Computed values

- downeyite (SeO2): rVV10 cell volume 363.6 Å³, number of atoms in the cell 24
- Ga3AlN4 (space group Pmn21): DFT-HSE06 cell volume 177.9 Å³, number of atoms in the cell 16